Simulation summary

crystal & space group & theory & result \\
\hline
LaTeCl & Pnma, #62 & r2SCAN+rVV10 & mean Bader atomic volume of lanthanum 21.5 Å3; mean Bader atomic volume of tellurium 38.8 Å3; mean Bader atomic volume of chlorine 24.4 Å3 \\
sodium manganese neptunium selenide (Na4MnNp3Se8) & R-3m, #166 & r2SCAN+rVV10 & mean Bader atomic volume of sodium 9.5 Å3; mean Bader atomic volume of manganese 13.6 Å3; mean Bader atomic volume of neptunium 21.1 Å3; mean Bader atomic volume of selenium 36.2 Å3 \\
Sc2NS & P6_3/mmc, #194 & r²SCAN & mean Bader atomic volume of scandium 9.7 Å3; mean Bader atomic volume of nitrogen 15.4 Å3; mean Bader atomic volume of sulfur 22.5 Å3 \\
niobium selenide (Nb2Se) & C2/m, #12 & r²SCAN & mean Bader atomic volume of niobium 16.5 Å3; mean Bader atomic volume of selenium 23.3 Å3 \\
La2RuPd3Ge4 & P-4m2 & r²SCAN & mean Bader atomic volume of lanthanum 21.3 Å3; mean Bader atomic volume of ruthenium 19.9 Å3; mean Bader atomic volume of palladium 20.0 Å3; mean Bader atomic volume of germanium 17.3 Å3 \\
yttrium copper zinc silicide (YCuZnSi2) & I-4m2, #119 & r²SCAN & mean Bader atomic volume of yttrium 15.3 Å3; mean Bader atomic volume of copper 14.5 Å3; mean Bader atomic volume of zinc 14.0 Å3; mean Bader atomic volume of silicon 18.8 Å3 \\
actinium silver scandium oxide (AcAg3Sc4O12) & Im-3, #204 & r²SCAN & mean Bader atomic volume of silver 14.3 Å3; mean Bader atomic volume of scandium 8.2 Å3; mean Bader atomic volume of actinium 19.0 Å3; mean Bader atomic volume of oxygen 12.4 Å3 \\
WMo3Se4S4 & P3m1 & r2SCAN+rVV10 & mean Bader atomic volume of tungsten 13.9 Å3; mean Bader atomic volume of molybdenum 13.0 Å3; mean Bader atomic volume of selenium 23.2 Å3; mean Bader atomic volume of sulfur 21.6 Å3 \\
Ta3Au4 & I4/mmm & r²SCAN & mean Bader atomic volume of tantalum 15.1 Å3; mean Bader atomic volume of gold 19.2 Å3 \\
ZrZn2 & P6/mmm & r²SCAN & mean Bader atomic volume of zirconium 15.8 Å3; mean Bader atomic volume of zinc 17.6 Å3 \\
C7H3N4I & P2_1, #4 & r2SCAN+rVV10 & mean Bader atomic volume of carbon 10.1 Å3; mean Bader atomic volume of hydrogen 6.4 Å3; mean Bader atomic volume of nitrogen 15.1 Å3; mean Bader atomic volume of iodine 41.3 Å3 \\
lanthanum copper zinc arsenide (LaCuZnAs2) & P3m1, #156 & r²SCAN & mean Bader atomic volume of lanthanum 21.8 Å3; mean Bader atomic volume of copper 15.6 Å3; mean Bader atomic volume of zinc 15.0 Å3; mean Bader atomic volume of arsenic 26.7 Å3 \\